First-principles data

Q: What does r2SCAN meta-GGA give for LaCu2F8 (space group C2)?
A: The nearest neighbours (Cu–F) is 1.84 Å and the nearest neighbours (La–F) is 2.38 Å.

Task: estimate the r2SCAN meta-GGA result for SrCoRhAs2 (space group #119).
Answer: mean Bader charge (Sr) 1.44 e, mean Bader charge (Co) 0.22 e, mean Bader charge (Rh) -0.43 e and mean Bader charge (As) -0.61 e

Task: estimate the DFT (PBEsol) result for Mg2PbSe4 (space group #121).
Answer: lowest optical phonon at the zone centre (negative if imaginary) 60.44 cm⁻¹

Task: estimate the r2SCAN meta-GGA result for CaCm2H8 (space group Immm).
Answer: mean electron effective mass 0.98 m_e

Task: estimate the r2SCAN meta-GGA result for YRuPdSi2 (space group I-4m2).
Answer: mean Bader basin volume (Y) 14.8 Å³, mean Bader basin volume (Ru) 19.3 Å³, mean Bader basin volume (Pd) 18.6 Å³ and mean Bader basin volume (Si) 15.0 Å³

Task: estimate the PET-MAD-S 1.6 (machine-learned potential) result for Hg4Se3Te (space group R-3m).
Answer: formation energy -0.09 eV/atom

Q: What does HSE06 with spin–orbit coupling give for electrons in Ba2Ga2SiO7 (space group P21)?
A: The Seebeck coefficient at 900 K (doping 1e+18 per cm³) is -522 μV/K, the Seebeck coefficient at 900 K (doping 1e+19 per cm³) is -326 μV/K and the Seebeck coefficient at 900 K (doping 1e+20 per cm³) is -146 μV/K.

Q: What does r²SCAN+rVV10 give for C18H16N2 (space group #2)?
A: The energy above hull is 180 meV/atom, the cohesive energy is 5.15 eV/atom and the density is 1.38 g/cm³.

Task: estimate the r²SCAN with spin–orbit coupling result for ZnS2 (space group Pa-3).
Answer: undoped Seebeck coefficient with scattering by density of states (900 K) 560 μV/K

Task: estimate the DFT (PBEsol) result for Al4AsSb3 (space group #38).
Answer: mean electron effective mass 0.11 m_e

Task: estimate the r²SCAN with spin–orbit coupling result for electrons in GaAl3N4 (space group Pmn21).
Answer: Seebeck coefficient at 300 K (doping 1e+18 per cm³) -337 μV/K, Seebeck coefficient at 300 K (doping 1e+19 per cm³) -155 μV/K and Seebeck coefficient at 300 K (doping 1e+20 per cm³) -43 μV/K

Task: estimate the r²SCAN shifted to the HSE06 gap result for SrWON2 (space group #26).
Answer: calculated onset above band gap 1.01 eV, onset of direct absorption at 10 per μm 2.54 eV, direct absorption at 589 nm 0.31 per μm and efficiency of an ideal solar cell 0.5 μm thick by direct absorption 9.2 %

Q: What does r2SCAN meta-GGA give for Mg2PSe (space group #8)?
A: The mean electron effective mass is 0.30 m_e.

Task: estimate the r2SCAN meta-GGA result for scheelite-type CaZnF4 (temperature: 300 K).
Answer: lattice thermal conductivity (a) 2.4 W/(m K), lattice thermal conductivity (b) 2.4 W/(m K) and lattice thermal conductivity (c) 1.7 W/(m K)

Q: What does r2SCAN meta-GGA give for SrCrOsO6 (space group P312)?
A: The nearest neighbours (Os–O) is 1.90 Å, the nearest neighbours (Cr–O) is 1.92 Å and the nearest neighbours (Sr–O) is 2.54 Å.

Q: What does r²SCAN+rVV10 give for amorphous 42.8HfO2–15.6Ta2O5–41.6TeO2 (mol%) (remark: a learned potential made the glass)?
A: The density is 7.191 g/cm³, the Young's modulus is 80.482 GPa, the mean coordination of the cations is 5.406, the mean bond length is 2.031 Å and the formation energy is -2.605 eV/atom.

Q: What does HSE06 hybrid DFT give for SrW2O6 (space group #12)?
A: The calculated least direct gap is 1.91 eV.

Task: estimate the r²SCAN+rVV10 result for KGaCl4 (space group Pnna) (at 300 K).
Answer: lattice thermal conductivity 0.50 W/(m K), isotopically pure lattice thermal conductivity 0.50 W/(m K), lattice thermal conductivity in 100 nm grains 0.47 W/(m K), lattice thermal diffusivity 0.36 mm²/s, isochoric heat capacity 1.39 MJ/(m³ K) and heat capacity weighted anharmonic linewidth percent of frequency 7.6

Task: estimate the HSE06 hybrid DFT result for the (001) CsYbI3 surface (space group #62) (film thickness 12.5 Å) (remark: 4f levels left out).
Answer: calculated smallest direct gap 4.682 eV

Task: estimate the r²SCAN with spin–orbit coupling result for p-type transport in Cs3PdH5 (space group #127).
Answer: highest power factor over relaxation time (300 K) 3.5 ×10¹⁰ W/(m K² s), highest power factor over relaxation time (600 K) 9.3 ×10¹⁰ W/(m K² s) and highest power factor over relaxation time (900 K) 16 ×10¹⁰ W/(m K² s)

Q: What does r²SCAN and HSE06 give for SrRuIrO6 (space group P312) (remark: signs depend on the cell's orientation)?
A: The piezoelectric strain coefficient (d14) is 0.4 pC/N and the piezoelectric strain coefficient (d22) is -3.1 pC/N.

Task: estimate the r²SCAN with spin–orbit coupling result for p-type transport in cubic perovskite lead(II) zirconate.
Answer: highest power factor over relaxation time (300 K) 47 ×10¹⁰ W/(m K² s), highest power factor over relaxation time (600 K) 85 ×10¹⁰ W/(m K² s) and highest power factor over relaxation time (900 K) 110 ×10¹⁰ W/(m K² s)

Q: What does HSE06 hybrid DFT give for W3MoSe2S6 (space group #156)?
A: The calculated band gap is 1.07 eV.

Task: estimate the r2SCAN meta-GGA result for SrLa4Al5 (space group P4/mmm).
Answer: field gradient Vzz (Sr) -1.42 ×10²¹ V/m², field gradient's asymmetry (Sr) 0.00, quadrupole coupling size (Sr) 10.5 MHz and highest NQR line (Sr) 1.75 MHz